1. SrBePaN₃ [P2₁/m]: DFT-r2SCAN unit-cell volume (12 atoms) 177.8 Å³